Computed values

1. VP2H8Br6 [I4/m]: r2SCAN+rVV10 magnetization M 0.06 μ_B/atom